First-principles data

r2SCAN meta-GGA predicts that a self-trapped hole polaron in Gd2S3-type O3Y2 has an EST of 0.57 eV, a level energy relative to the VBM (E − E_VBM) of 1.88 eV and an energy cost of the lattice distortion of 1.31 eV. r2SCAN meta-GGA predicts that Cu2FeS4Si in Pmn21 has a dNN(Si–S) of 2.14 Å, a dNN(Cu–S) of 2.28 Å and a dNN(Fe–S) of 2.30 Å. r2SCAN meta-GGA predicts that C2SbSnTi4 in P-6m2 has a ΔHf of -0.78 eV atom⁻¹. r2SCAN meta-GGA predicts that InLaMgSc in F-43m has a free-carrier plasma frequency of 2.50 eV, a root mean square (RMS) electron velocity on the Fermi surface of 2.86 ×10⁵ m/s and a product of electrical resistivity ρ and carrier mean free path λ of 23.6 ×10⁻¹⁶ Ω m². r2SCAN meta-GGA predicts that KH3Cl4 in R-3c has a principal EFG component Vzz at the K site of -0.89 ×10²¹ V/m², an asymmetry parameter η of the K EFG tensor of 0.00, an abs(CQ) for K of 1.29 MHz, a highest NQR transition frequency for K of 0.646 MHz, a principal EFG component Vzz at the H site of 1.59 ×10²¹ V/m² and an asymmetry parameter η of the H EFG tensor of 0.02. r2SCAN+rVV10 shifted to the HSE06 gap gives Br7CsIn2Sn2 in Imm2 a calculated energy difference ΔE (absorption onset minus band gap) of 0.00 eV, a direct absorption onset at α = 10 μm⁻¹ of 2.30 eV, a direct absorption coefficient at 589 nm of 4.9 per μm and a theoretical maximum power conversion efficiency of a 0.5 μm thick solar cell from direct absorption of 25.8 %. HSE06 hybrid DFT predicts that Ag4Bi in C2/m has a V/N of 20.2 Å3/atom. r2SCAN meta-GGA gives Se8SnTa2V in P3m1 an average DOS within approximately ±0.4 eV of the Fermi level of 0.439 states/eV per atom, a degree of spin polarisation around EF of 34.30 % and a highest spin moment of any atom of 1.411 μ_B. r2SCAN meta-GGA gives AlPd5Sc6 in Cmmm a volume-normalized absorption cross section of a small nanosphere in water (400–700 nm) of 27 μm²/μm³ and a volume-normalized absorption cross section of a small nanosphere in water (700–1350 nm) of 7.7 μm²/μm³. r2SCAN meta-GGA gives Bi2NiV6 in P-62m (fixed Ti6NiBi2 cell) (remark: doubtful) an average DOS within approximately ±0.2 eV of the Fermi level of 1.034 states/eV per atom, a degree of spin polarisation around EF of -6.28 %, a polycrystalline shear modulus in the Voigt-Reuss-Hill approximation of 28.52 GPa, a Hill Young's modulus EH of 73.79 GPa, a C11 of 97.07 GPa and a C12 of 52.32 GPa. r2SCAN meta-GGA predicts that a small electron polaron in O6Si2Ti in C2/c has an EST of 0.75 eV, an energy level below the conduction band minimum of 1.69 eV, an energy cost of the lattice distortion of 0.94 eV and a hopping barrier of 0.14 eV. r2SCAN meta-GGA predicts that In3K3O8Ru in R-3m has a principal EFG component Vzz at the K site of -4.98 ×10²¹ V/m², an asymmetry parameter η of the K EFG tensor of 0.22, an abs(CQ) for K of 7.27 MHz, a highest NQR transition frequency for K of 3.66 MHz, a principal EFG component Vzz at the In site of 9.13 ×10²¹ V/m² and an asymmetry parameter η of the In EFG tensor of 0.00. PET-MAD-S 1.6+D3(BJ) (machine-learned potential) predicts that SbScSeTe2 in C2/m has a ΔHf of -0.95 eV atom⁻¹. r2SCAN meta-GGA predicts that MgNiIr5CdB2 in Cmmm has a min(E_non-FM) − EFM of -8 meV per magnetic atom. r2SCAN meta-GGA gives Au5Zn3 in Cmmm an interband part of Im ε(ω) at a photon energy of 3 eV of 8.1 and an interband part of Im ε(ω) at a photon energy of 5 eV of 4.4. r2SCAN0 gives CdS4Tm2 thiospinel a unit-cell parameter a of 11.092 Å. As measured, it has a = 11.085 Å (spinel). r2SCAN meta-GGA gives CoSbS in Pbca an rms displacement of S along one axis at 0 K of 4.5 pm, an rms displacement of S along one axis at 300 K of 6.7 pm, an rms displacement of Co along one axis at 0 K of 3.7 pm, an rms displacement of Co along one axis at 300 K of 6.2 pm, an rms displacement of Sb along one axis at 0 K of 3.2 pm and an rms displacement of Sb along one axis at 300 K of 6.3 pm. r2SCAN meta-GGA gives Al3Co2Cu in Cmmm a ΔHf of -0.42 eV atom⁻¹. r2SCAN meta-GGA gives La2O12W3 in C2/c a largest phonon frequency in the Brillouin zone of 975 1/cm, a frequency of the highest longitudinal optical (LO) mode at the Γ point of 975 1/cm, an average phonon frequency ⟨ω⟩ of 368 1/cm, a TD derived from the average phonon frequency of 706 K, a largest phonon DOS gap of 92 1/cm and a zero-point energy correction of 68.4 meV/atom. r2SCAN meta-GGA gives ErAgPb in P-62m a B0 of 76 GPa. DFT (PBEsol) predicts that Ir2MnSn4 in R-3m (remark: not the ground state) has a minimum optical phonon frequency ω_min at the Γ point (imaginary modes negative) of 41.08 1/cm. r2SCAN+U+rVV10 predicts that Br6LiMnNa2 in P1 has an electron effective mass along a direction 5° from [1−10] of 2.9 mₑ, an electron effective mass along a direction 10° from [111] of 5.6 mₑ and an electron effective mass along a direction 24° from [11−1] of 29 mₑ. HSE06 hybrid DFT predicts that a random mixed crystal of Si0.969Ti0.031C in F-43m has a calculated bandgap energy of 2.31 eV. r2SCAN meta-GGA predicts that gamma-brass Ir2Zn11 has a real part of the dielectric function at 633 nm of 8.5 and an ε2 at 633 nm of 30.